Formula & Space group & Method & Result \\
\hline
mercury zinc selenide Hg$_3$Zn$_5$Se$_8$ & Pm, #6 & DFT-PBE & unit-cell volume 418.4 Å³; number of formula units Z 1; volume per atom 26.15 Å³ \\
MgSr & Pm-3m & MACE-MPA-0 (machine-learned potential) & unit-cell volume (2 atoms) 73.31 Å³ \\
Pb$_3$Sn$_2$Se$_3$Te$_2$ & R$\bar{3}$m, #166 & DFT-r2SCAN & unit-cell volume (hexagonal axes) 918.9 Å³; number of atoms in the cell 30 \\
manganese gallium boride Mn$_2$GaB$_6$ & R$\bar{3}$m, #166 & DFT-HSE06 & unit-cell volume (hexagonal axes, Z = 3) 245.7 Å³ \\